Simulation summary

[r2SCAN+rVV10] AgGe2Te3 (P-1): volume of the unit cell = 355.2 Å³, number of atoms in the cell = 12
[DFT (PBE)] cubic ordered PbTe0.25S0.75 (Pm-3m): volume of the unit cell (8 atoms) = 239.1 Å³, volume per atom = 29.89 Å³
[r2SCAN meta-GGA] AlRh2 (I4/mmm): volume of the unit cell (6 atoms) = 81.27 Å³, volume per atom = 13.55 Å³
[HSEsol] tetragonal Al16BiPb7Te32 (I422): volume of the unit cell (112 atoms) = 3452 Å³, volume per atom = 30.82 Å³